Simulation summary

Q: What does WC give for ZnHfO3 (space group R3c)?
A: The unit cell volume (hexagonal axes, Z = 6) is 345.4 Å³.

Q: What does vdW-DF3-opt2 give for tetragonal thallium indium ditelluride (space group I4/mcm)?
A: The unit cell volume (Z = 4) is 521.9 Å³.

Q: What does HSE06 hybrid DFT give for MnFeZnAl3 (space group I4/mmm) (remark: doubtful: it relaxed to a cell whose proportions differ from the given one's by over 8%)?
A: The unit cell volume (Z = 4) is 349.9 Å³.

Q: What does r2SCAN+U give for LiFeAl4O8 (space group F-43m)?
A: The volume of the unit cell is 515.8 Å³ and the number of formula units Z is 4.

Q: What does MACE-MPA-0 (machine-learned potential) give for wurtzite AlN (space group P63mc)?
A: The cell volume is 42.71 Å³ and the number of formula units Z is 2.

Task: estimate the r2SCAN+U result for LuBi11W4Te4O42 (space group P1).
Answer: unit-cell volume (62 atoms) 822.7 Å³ and volume per atom 13.27 Å³

Q: What does r2SCAN meta-GGA give for Fe3Co3Pt2 (space group Fmmm) (remark: doubtful: it relaxed to a cell whose proportions differ from the given one's by over 8%)?
A: The cell volume (32 atoms) is 406.6 Å³ and the volume per atom is 12.71 Å³.

Q: What does DFT (PBEsol) give for ThCr2Si2-type LaPd2As2?
A: The unit-cell volume is 190.1 Å³ and the number of atoms in the cell is 10.